[PBEsol+DMFT] VZn₇ intermetallic in Fm-3m, no. 225: electronic heat capacity coefficient γ = 13.768 mJ/(mol K²)
[r2SCAN] MgCrIn₅ intermetallic in P4/mmm, no. 123: energy above hull = 65 meV/atom, cohesive energy = 2.44 eV/atom, states at Fermi level = 0.39 per eV per atom, unenhanced Sommerfeld coefficient = 6.51 mJ/(mol K²), density = 6.49 g/cm³
[r2SCAN] Sr2Pd4CuSn3 in P-4m2: energy above hull = 33 meV/atom, cohesive energy = 4.00 eV/atom, states at Fermi level = 0.47 per eV per atom, unenhanced Sommerfeld coefficient = 11.0 mJ/(mol K²), density = 7.63 g/cm³, formation energy with spin-orbit coupling = -0.634 eV/atom
[PBEsol+DMFT] HfNbO₄ (hafnium niobium oxide) in P-42₁m, no. 113: electronic heat capacity coefficient γ = 33.618 mJ/(mol K²)
[r2SCAN] LaMn₂Ge₂ (lanthanum manganese germanide) in I4/mmm, no. 139: isochoric heat capacity (50 K) = 38.5 J/(mol K), isochoric heat capacity (100 K) = 83.0 J/(mol K), isochoric heat capacity (200 K) = 111.5 J/(mol K), isochoric heat capacity (298 K) = 118.5 J/(mol K), isochoric heat capacity (600 K) = 123.0 J/(mol K), isochoric heat capacity (1000 K) = 124.0 J/(mol K)
[r²SCAN+DMFT at 600 K with a fixed double counting] LaNiCd intermetallic in Cmcm, no. 63: magnetic ions' share of the states at the poorer edge of the gap by DMFT, taken as 0 if there is no gap or a wide band sets it = 0.00 %, electronic heat capacity coefficient by DMFT = 4.98 mJ/(mol K²)
[PET-OMAD-S (machine-learned potential)] CaPtP (calcium platinum phosphide) in P6₃/mmc, no. 194: lowest optical phonon at the zone centre (negative if imaginary) = 57.89 cm⁻¹, mean linear thermal expansion coefficient at 300 K = 11.62 10⁻⁶/K, mean Grüneisen parameter at 300 K = 1.486, heat capacity at constant pressure at 300 K = 70.05 J/(mol K), entropy at 298.15 K = 98.31 J/(mol K)
[r2SCAN] Co₂Ni₆Rh intermetallic in C2/m, no. 12: energy above hull = 18 meV/atom, cohesive energy = 4.75 eV/atom, states at Fermi level = 0.93 per eV per atom, unenhanced Sommerfeld coefficient = 19.80 mJ/(mol K²), density = 9.58 g/cm³
[r²SCAN, harmonic, at constant volume] Ca₄SnS₅ (calcium tin sulfide) in C2/m, no. 12: harmonic heat capacity at 298 K by r2SCAN = 233 J/(mol K)
[r2SCAN] Hf4GeC3 in P63/mmc: energy above hull = 0.0 meV/atom, cohesive energy = 7.53 eV/atom, states at Fermi level = 0.23 per eV per atom, unenhanced Sommerfeld coefficient = 4.32 mJ/(mol K²), density = 12.04 g/cm³, formation energy with spin-orbit coupling = -1.013 eV/atom
[r²SCAN+rVV10] Ba2MgBi3 in Pnma: energy above hull = 52 meV/atom, cohesive energy = 3.18 eV/atom, states at Fermi level = 0.34 per eV per atom, unenhanced Sommerfeld coefficient = 4.86 mJ/(mol K²), density = 7.00 g/cm³, formation energy with spin-orbit coupling = -0.868 eV/atom
[PBEsol+DMFT] Ti₃Cu₃S₈ (titanium copper sulfide) in R-3m, no. 166: electronic heat capacity coefficient γ = 12.95 mJ/(mol K²)
[r²SCAN+rVV10] NbVS₅ (niobium vanadium sulfide) in P2₁/m, no. 11: energy above hull = 0.0 meV/atom, cohesive energy = 4.89 eV/atom, states at Fermi level = 0.27 per eV per atom, unenhanced Sommerfeld coefficient = 4.48 mJ/(mol K²), density = 3.82 g/cm³
[r²SCAN+rVV10] KReBr₆ (potassium rhenium bromide) in C2/c, no. 15: energy above hull = 16 meV/atom, cohesive energy = 3.01 eV/atom, states at Fermi level = 0.35 per eV per atom, unenhanced Sommerfeld coefficient = 6.56 mJ/(mol K²), density = 4.82 g/cm³, formation energy with spin-orbit coupling = -0.774 eV/atom
[r2SCAN] Sc₂Ti₂O₇ (scandium titanium oxide) in C2/m, no. 12: mean linear thermal expansion coefficient at 300 K = 2.293 10⁻⁶/K, mean Grüneisen parameter at 300 K = 0.420, heat capacity at constant pressure at 300 K = 203.3 J/(mol K), entropy at 298.15 K = 190.2 J/(mol K)
[r2SCAN] VCrInC (vanadium chromium indium carbide) in P-3m1, no. 164: energy above hull = 71 meV/atom, cohesive energy = 4.78 eV/atom, states at Fermi level = 0.29 per eV per atom, unenhanced Sommerfeld coefficient = 2.68 mJ/(mol K²), density = 7.07 g/cm³